Simulation summary

CuAuAl4 (P4/mmm, No. 123), (101) surface plane, Al-terminated, with Al and CuAu beneath | r²SCAN | work function 4.5 eV
SmMn6Sn4Ge2 (P6/mmm, No. 191), (0001) surface plane | r²SCAN | work function 4.6 eV
U2PdGa3 (P6_3/mmc, No. 194), (21-30) surface plane | r²SCAN | work function 3.6 eV
Ca2AuN (Cmcm), (021) surface, ending in CaAu over N | r²SCAN | work function 2.9 eV
α′-Ag3In (Pm-3m), (111) surface, ending in Ag3In over Ag3In | r²SCAN | work function 4.4 eV
Y6PdZn5 (Immm, No. 71), (011) surface plane, Y-terminated, with Zn and Y beneath | r²SCAN | work function 3.1 eV
Zr2NiAs2 (P6_3/mmc, No. 194), (0001) surface plane, terminated by a half layer of As, with Zr beneath | r²SCAN | work function 4.7 eV
Cu8Ge (I4/mmm), (301) surface | GGA-PBEsol | work function 4.9 eV
PtNb2S4Se2 (C2/m, No. 12), freestanding sheet, 1-layer slab | HSE06+D3(BJ) | work function 5.4 eV
La2Pt3Al4Si2 (Cmmm, No. 65), (001) surface plane, Pt2Al2Si2-terminated, with La2PtAl2 beneath | r²SCAN | work function 4.9 eV
Ca3Sc4O8 (R-3m), (0001) surface | r²SCAN | work function 3.3 eV
Sc4FeTe (C2/c, No. 15), (001) surface plane, d_slab = 7.6 Å | optPBE-vdW | work function 3.3 eV
SrNi2Ge (P6_3/mmc, No. 194), (0001) surface plane, without spin polarization | r²SCAN | work function 2.4 eV
HfTa8MoGa2 (Cccm), (331) surface | r²SCAN | work function 4.0 eV
SrIrIn6 (Pmma, No. 51), (011) surface plane, In-terminated, with In and SrIn2 beneath | r²SCAN | work function 3.7 eV
Lu2Cr2C3 (C2/m, No. 12), (100) surface plane, terminated by a half layer of C, with Lu beneath | r²SCAN | work function 4.2 eV
Nd5Ga3 (I4/mcm, No. 140), (001) surface plane, terminated by 2 Nd, with NdGa2 beneath | r²SCAN | work function 3.1 eV
CaBi2 (Cmcm, No. 63), (021) surface plane, Bi-terminated, with Bi and Ca beneath | r²SCAN+rVV10 | work function 4.2 eV
Mn2CuGa (Fm-3m, No. 225), (331) surface plane | r²SCAN | work function 4.3 eV
C15 GdFe2, (100) surface plane, terminated by 2 Fe, with Gd beneath | r²SCAN | work function 3.5 eV
CaGaSn (P6_3/mmc, No. 194), (10-10) surface plane, terminated by 0.5 Ca (out of 2 Ca), with Ga (out of GaSn), Sn (out of GaSn), 1.5 Ca (out of 2 Ca) and GaSn beneath | r²SCAN | work function 3.4 eV
MoRuAl4 (Cmmm, No. 65), (100) surface plane, d_slab = 9.0 Å | LDA | work function 4.6 eV
U2Ni21B6 (Fm-3m), (111) surface, no spin | RPBE | work function 4.5 eV
Sc4Ag2ZnGa (R-3m, No. 166), (11-20) surface plane, d_slab = 4.7 Å | SOGGA | work function 3.7 eV
ScMoGe (I4/mmm, No. 139), (001) surface plane | r²SCAN | work function 2.9 eV
Sc5SiTe5 (C2/m, No. 12), (010) surface plane, Sc5SiTe5-terminated, with Sc5SiTe5 beneath | r²SCAN+rVV10 | work function 4.1 eV
CaSi2 (I41/amd), (001) surface, ending in Ca over Si | r²SCAN | work function 2.0 eV
IrIn2 (I4/mcm, No. 140), (101) surface plane, d_slab = 12.8 Å | HSE | work function 4.4 eV
PdIrO4 (P2/m, No. 10), (10-2) surface plane | r²SCAN | work function 6.2 eV
Tb2CoGa8 (P4/mmm, No. 123), (100) surface plane, Tb2CoGa3-terminated, with 5 Ga beneath | r²SCAN | work function 3.6 eV
YbPb3 (Pm-3m, No. 221), (111) surface plane, d_slab = 5.6 Å | TM | work function 3.5 eV
cubic Cu3N, (100) surface plane, terminated by a half layer of Cu, with Cu2N beneath | r²SCAN | work function 3.5 eV; vs experiment: Cu3N (Pm-3m): work function = 5.06 eV